- TiTe2 in R3m: HSE06+D3(BJ) lowest zone-center optical phonon frequency (negative if imaginary) 89.38 cm^-1
- Ga<sub>2</sub>CuPSe<sub>2</sub> in I-4m2, #119: PET-OMat-S (machine-learned potential) lowest zone-center optical phonon frequency (negative if imaginary) 63.42 cm^-1, κ<sub>l</sub>,avg (300 K) 8.150 W/m-K, κ<sub>ph</sub>(300 K) perpendicular to the c axis 9.433 W/m-K, isotopically pure lattice thermal conductivity κ<sub>pure</sub> at 300 K, averaged over x, y and z 8.290 W/m-K
- SnAgAu in P4/nmm, #129: PET-OMAD-S (machine-learned potential) lowest zone-center optical phonon frequency (negative if imaginary) 39.01 cm^-1
- Ga2B2P3Sb in R3m: DFT-PBEsol lowest zone-center optical phonon frequency (negative if imaginary) 66.79 cm^-1
- IrPt2Cu in Pmmm: DFT (r2SCAN) lowest zone-center optical phonon frequency (negative if imaginary) 96.55 cm^-1
- AgLiSO<sub>4</sub> in I-4, #82: PBEsol+D3 lowest zone-center optical phonon frequency (negative if imaginary) 59.00 cm^-1
- AgNiTi<sub>4</sub> in Cmmm, #65, constrained to the Ti<sub>4</sub>PdAg lattice: DFT-PBEsol lowest zone-center optical phonon frequency (negative if imaginary) -99.84 cm^-1
- AlZn<sub>2</sub>CuS<sub>4</sub> in I-4, #82: hybrid DFT (HSE06) lowest zone-center optical phonon frequency (negative if imaginary) 90.13 cm^-1
- Cu<sub>3</sub>Au<sub>2</sub>YO<sub>6</sub> in C2/m, #12: MACE-MPA-0 (machine-learned potential) lowest zone-center optical phonon frequency (negative if imaginary) 45.63 cm^-1
- Re<sub>2</sub>PbO<sub>6</sub> in P-31m, #162: DFT (r2SCAN) lowest zone-center optical phonon frequency (negative if imaginary) 54.24 cm^-1
- Bi<sub>5</sub>Ti<sub>3</sub>In in P6/mmm, #191: PET-OMat-S (machine-learned potential) lowest zone-center optical phonon frequency (negative if imaginary) -59.34 cm^-1
- Mn<sub>2</sub>N in P6<sub>3</sub>/mmc, #194, +2.4% isotropic strain within the (0001) plane: DFT-PBEsol lowest zone-center optical phonon frequency (negative if imaginary) 168.3 cm^-1
- orthorhombic CuGeO<sub>3</sub>: CHGNet 0.3.0+D3(BJ) (machine-learned potential) (remark: not the ground state) lowest zone-center optical phonon frequency (negative if imaginary) 46.64 cm^-1
- TaKAs<sub>2</sub> in I-42d, #122: DFT (r2SCAN) lowest zone-center optical phonon frequency (negative if imaginary) 23.76 cm^-1
- ReAlSi in P4/nmm: DFT-PBEsol lowest zone-center optical phonon frequency (negative if imaginary) 138.7 cm^-1, κ<sub>l</sub>,avg (300 K) 21.05 W/m-K, κ<sub>ph</sub>(300 K) perpendicular to the c axis 23.64 W/m-K, c-axis κ<sub>lat</sub> at 300 K 15.86 W/m-K, isotopically pure lattice thermal conductivity κ<sub>pure</sub> at 300 K, averaged over x, y and z 21.28 W/m-K
- ScSbSe<sub>3</sub> in P2<sub>1</sub>/m, #11: DFT-PBEsol lowest zone-center optical phonon frequency (negative if imaginary) 45.63 cm^-1
- Ti<sub>3</sub>HfCN<sub>2</sub> in Imm2, #44: MACE-MPA-0 (machine-learned potential) lowest zone-center optical phonon frequency (negative if imaginary) 181.9 cm^-1
- YNaAs<sub>2</sub>O<sub>7</sub> in C2, #5: SevenNet-l3i5 (machine-learned potential) lowest zone-center optical phonon frequency (negative if imaginary) -30.72 cm^-1
- AlGa<sub>5</sub>P<sub>4</sub>As<sub>2</sub> in P3m1, #156, uniaxial [11-20] strain of +2%: hybrid DFT (HSE06) lowest zone-center optical phonon frequency (negative if imaginary) 44.98 cm^-1
- Ni2AuGa in Fm-3m: AM05 lowest zone-center optical phonon frequency (negative if imaginary) 153.1 cm^-1
- Y<sub>2</sub>BaO<sub>4</sub> in Fd-3m, #227: DFT-PBEsol lowest zone-center optical phonon frequency (negative if imaginary) 108.0 cm^-1, orientationally averaged electronic relative permittivity ε<sub>r</sub>,∞ 3.986, κ<sub>l</sub>,avg (300 K) 8.920 W/m-K, isotopically pure lattice thermal conductivity κ<sub>pure</sub> at 300 K, averaged over x, y and z 8.938 W/m-K, static refractive index n(0) averaged over directions 1.996, extraordinary minus ordinary refractive index 0.000 [expt.: Y2BaO4 (orthorhombic, Pnma): thermal conductivity 3.1 W/(m K) (298 K)]
- AgNiCaSi<sub>2</sub> in I-4m2, #119, constrained to the CaNiCuSi<sub>2</sub> lattice: PET-OMat-S (machine-learned potential) lowest zone-center optical phonon frequency (negative if imaginary) 130.3 cm^-1
- SnGe<sub>5</sub>Se<sub>5</sub>Te in P3m1, #156: PET-MAD-S 1.6 (machine-learned potential) lowest zone-center optical phonon frequency (negative if imaginary) 30.38 cm^-1
- AlIn<sub>3</sub>As<sub>4</sub> in P-43m, #215: DFT (r2SCAN) lowest zone-center optical phonon frequency (negative if imaginary) 54.28 cm^-1, κ<sub>l</sub>,avg (300 K) 18.14 W/m-K, isotopically pure lattice thermal conductivity κ<sub>pure</sub> at 300 K, averaged over x, y and z 18.16 W/m-K